{"compound": "Sc2O2BrCl", "space_group": "Pmm2", "method": "r²SCAN", "Frohlich coupling (hole)": 3.8, "Frohlich coupling (electron)": 3.8}
{"compound": "β-SiB3", "method": "r²SCAN", "Frohlich coupling (hole)": 0.18, "Frohlich coupling (electron)": 0.16}
{"compound": "ordered Hf0.875Ti0.125O2", "space_group": "P1, triclinic", "method": "r²SCAN", "Frohlich coupling (hole)": 3.4, "Frohlich coupling (electron)": 8.4}